First-principles data

r²SCAN gives BaSi<sub>4</sub>O<sub>9</sub> (P-6c2) a mass density of 3.80 g/cm³, an energy relative to the most stable decomposition products of 9 meV/atom and a cohesive energy (E<sub>coh</sub>) of 6.41 eV atom⁻¹.
HSE06+D3(BJ) gives TiPt<sub>2</sub>S<sub>3</sub>Se<sub>3</sub> (P3m1) (remark: doubtful) a theoretical energy gap of 0.38 eV.
r2SCAN with spin–orbit coupling gives holes in Mg6ZrO8 (Fm-3m) a peak thermoelectric power factor per relaxation time at 300 K of 37 ×10¹⁰ W/(m K² s), a peak thermoelectric power factor per relaxation time at 600 K of 49 ×10¹⁰ W/(m K² s) and a peak thermoelectric power factor per relaxation time at 900 K of 50 ×10¹⁰ W/(m K² s).
r²SCAN gives Zn<sub>3</sub>Al<sub>2</sub>SeS<sub>5</sub> (R3) (at 600 kelvin) a phonon thermal conductivity in the a direction inside one 100 nm grain of 2.5 W/m·K, an intragrain lattice thermal conductivity along b for a grain size of 100 nm of 2.5 W/m·K and a phonon thermal conductivity in the c direction inside one 100 nm grain of 2.2 W/m·K.
r2SCAN+U+rVV10 gives RbKFe<sub>2</sub>Br<sub>8</sub> (P-1) a m<sub>h</sub>* at 8° from [110] of 3.2 m₀, a m<sub>h</sub>* at 7° from [1−10] of 4.7 m₀ and an effective hole mass along a direction tilted 10° from the c axis of 7.9 m₀.
AM05 predicts that sodium bisulfide (P2<sub>1</sub>/m) has a lowest ω<sub>opt</sub>(Γ) (< 0 if imaginary) of 83.86 cm-1.
r²SCAN predicts that MoFeIr<sub>2</sub> (Pmmm) (remark: not the ground state) has a mass density of 15.84 g/cm³, an average distance from each atom to its closest neighbor of 2.677 angstrom, a lattice constant a of 2.745 angstrom, a unit-cell edge length b of 3.751 angstrom, a c-axis lattice parameter of 5.459 angstrom and an average Mo-site bond length (12 nearest neighbors) of 2.721 angstrom.
HSE gives In<sub>3</sub>Al<sub>2</sub>GaN<sub>6</sub> (C2/m) a lowest ω<sub>opt</sub>(Γ) (< 0 if imaginary) of 136.8 cm-1.
r²SCAN gives CrNi<sub>2</sub>Pt<sub>3</sub> (Cmmm) an avg. Bader charge (Cr) of 1.09 e, an avg. Bader charge (Ni) of 0.36 e and an avg. Bader charge (Pt) of -0.60 e.
r²SCAN gives Ca2ZnO3 (Cmc21) a shear modulus of elasticity of 32.5 GPa, a modulus of elasticity in tension of 88.1 GPa, a lateral contraction ratio ν of 0.36, a mass density of 3.65 g/cm³, an inverse volume compressibility of 99.7 GPa and a universal anisotropy index A^U of 2.1.
r²SCAN predicts that CaMg<sub>9</sub>Zn<sub>2</sub> (I4<sub>1</sub>/amd) has an elastic stiffness constant C<sub>11</sub> of 80.8 GPa, an elastic stiffness constant C<sub>12</sub> of 22.5 GPa, an elastic stiffness constant C<sub>13</sub> of 18.2 GPa, an elastic stiffness constant C<sub>33</sub> of 85.4 GPa, an elastic stiffness constant C<sub>44</sub> of 29.2 GPa and an elastic stiffness constant C<sub>66</sub> of 27.0 GPa.
r2SCAN+rVV10 gives AsP (P-3m1) an onset of interband transitions of 1.79 eV, a solar absorptivity of the opaque material of 68 %, a visible transmittance T<sub>vis</sub> at a film thickness of 10 nm of 52 %, a hyperbolic spectral bandwidth Δ(ħω) of 0.00 eV and a ⟨ε<sub>2</sub>^inter⟩ (800–2500 nm) of 0.00.